Calculations on O-site N (N(O)) in monoclinic zirconium dioxide with PBE0 yield a transition level above valence band (+5/+4) of 1.22 eV, a transition level above valence band (+4/+2) of 1.86 eV and a transition level above valence band (+2/-1) of 2.20 eV. Calculations on a Ti-on-Sr antisite defect (Ti(Sr)) in n = 2 Ruddlesden–Popper Sr3Ti2O7 (Wyck. 4e, frac. coords [0, 0, 0.18]) with r²SCAN with HSE06 band edges (remark: further charges may be stable) yield a transition level above valence band (+2/+1) of 3.13 eV.